Computed values

- Sr2ZnGe2OS6 in P-421m, no. 113: r²SCAN Sr RMS displacement per axis at 0 K 0.046 Å, Zn RMS displacement per axis at 0 K 0.047 Å, Ge RMS displacement per axis at 0 K 0.040 Å, O RMS displacement per axis at 0 K 0.063 Å, S RMS displacement per axis at 0 K 0.054 Å
- ScZn2Ga in P4/mmm, no. 123: r²SCAN (remark: metallic, and in good metals electrons carry most of the heat) κ_el at 300 K from the Wiedemann–Franz relation 45 W/m·K, bulk/shear modulus ratio 1.76, longitudinal sound velocity 4.97 km/s, v_t 2.83 km/s, average acoustic velocity 3.14 km/s, θ_Debye 368 K, κ_ph,min 0.91 W/m·K
- Fe4CoIr5 in Pmmm, no. 47: r2SCAN+SOC Co orbital moment for magnetization along the c axis 0.083 μB
- Ca5GeSb2 in Pnma, no. 62: r2SCAN+rVV10 absolute value of eQV_zz/h at the antimony nucleus 62.6 MHz, position of the highest-frequency peak in the antimony NQR spectrum 17.5 MHz
- SrSnOTe in Pnma, no. 62: HSE06 calculated E_g (direct) 1.63 eV, calculated electronic band gap E_g with SOC included 1.49 eV, calculated minimum direct band gap with spin-orbit coupling 1.56 eV
- chromium disulfide (CrS2) in Fd-3m, no. 227: r²SCAN g(E_F) 0.81 per eV per atom
- C20H6F12O12S4 in P-1, no. 2: r2SCAN+rVV10 formation energy relative to the convex hull 288 meV/atom, cohesive energy 5.00 eV atom⁻¹, mass density 2.17 g/cm^3
- (11-20) Ba5Mg18Si13 surface in P-62m, no. 189, 2 Mg termination above 2 Ba: r²SCAN work function φ 2.21 eV
- C12H9BrN4O in P-1, no. 2: r2SCAN+rVV10 formation energy relative to the convex hull 319 meV/atom, cohesive energy 5.08 eV atom⁻¹, mass density 1.83 g/cm^3
- CsSe3 in P-1, no. 2: PBE0 calculated VBM–CBM gap 2.47 eV
- Fe3Ni in P4/mmm, no. 123: r2SCAN+SOC magnetization due to electron spin 2.34 T
- NaLi2TiBr6 in P1, no. 1: r2SCAN+U+rVV10 net spin moment 0.10 μB per atom